Calculated properties

Formula, Case, Theory, Minimum optical phonon frequency ω_min at the Γ point (imaginary modes negative) [cm⁻¹]
stannite CZTSe, under uniaxial strain of -0.8% in the [110] direction, r2SCAN, 59.09